r2SCAN meta-GGA gives FeCo2AlC [P4/mmm] a Co–C nearest-neighbor distance of 1.85 Å, a Fe–C nearest-neighbor distance of 1.88 Å and a Fe–Al nearest-neighbor distance of 2.62 Å.
r2SCAN meta-GGA predicts that Cs3Sr2NpO6 [C2/m] has a Np–O nearest-neighbor distance of 2.15 Å, a Sr–O nearest-neighbor distance of 2.55 Å and a Cs–O nearest-neighbor distance of 2.99 Å.
r2SCAN meta-GGA predicts that NdMn2Ge2 [I4/mmm] has a Mn–Ge nearest-neighbor distance of 2.54 Å and a Nd–Ge nearest-neighbor distance of 3.22 Å.
r2SCAN meta-GGA gives Sc2Mg3Cu4 [P-3m1] a distance between nearest copper atoms of 2.47 Å, a Sc–Cu nearest-neighbor distance of 2.64 Å and a Mg–Cu nearest-neighbor distance of 2.67 Å.
r2SCAN meta-GGA gives CaRuGe [P4/nmm] a Ru–Ge nearest-neighbor distance of 2.48 Å and a Ca–Ru nearest-neighbor distance of 3.00 Å.
r2SCAN meta-GGA predicts that Mg2CuGa6 [C2/m] has a Cu–Ga nearest-neighbor distance of 2.52 Å and a Mg–Ga nearest-neighbor distance of 2.98 Å.
r2SCAN meta-GGA gives CaVOS2 [C2/m] a V–O nearest-neighbor distance of 1.79 Å, a Ca–O nearest-neighbor distance of 2.31 Å and a V–S nearest-neighbor distance of 2.38 Å.
r2SCAN meta-GGA predicts that NbCo2Ir [P4/mmm] has a Co–Ir nearest-neighbor distance of 2.64 Å and a Nb–Co nearest-neighbor distance of 2.64 Å.
r2SCAN meta-GGA predicts that CaYbFeN2 [C2/m] has a Fe–N nearest-neighbor distance of 1.88 Å, an Yb–N nearest-neighbor distance of 2.33 Å and a Ca–N nearest-neighbor distance of 2.35 Å.
r2SCAN meta-GGA predicts that TiNi2Ir [P4/mmm] has a distance between nearest nickel atoms of 2.57 Å and a Ti–Ir nearest-neighbor distance of 2.57 Å.
r2SCAN meta-GGA gives Gd2CoGa8 [P4/mmm] a Co–Ga nearest-neighbor distance of 2.46 Å, a distance between nearest gallium atoms of 2.54 Å and a Gd–Ga nearest-neighbor distance of 2.98 Å.
r2SCAN meta-GGA predicts that barium zincate [Pnma] has a Zn–O nearest-neighbor distance of 1.87 Å and a Ba–O nearest-neighbor distance of 2.67 Å.
r2SCAN+rVV10 predicts that Bi3GaSe6 [Cmc21] has a Ga–Se nearest-neighbor distance of 2.37 Å and a Bi–Se nearest-neighbor distance of 2.86 Å.
r2SCAN meta-GGA gives olivine-type Mg2GeS4 a Ge–S nearest-neighbor distance of 2.19 Å and a Mg–S nearest-neighbor distance of 2.56 Å.
r2SCAN+rVV10 gives C45H27EuO6 [P1] a H–C nearest-neighbor distance of 1.08 Å, a C–O nearest-neighbor distance of 1.25 Å, a distance between nearest carbon atoms of 1.36 Å and a Eu–O nearest-neighbor distance of 2.41 Å.
r2SCAN meta-GGA predicts that TaMn4Al [F-43m] has a distance between nearest manganese atoms of 2.39 Å, a Mn–Al nearest-neighbor distance of 2.83 Å and a Ta–Mn nearest-neighbor distance of 2.83 Å.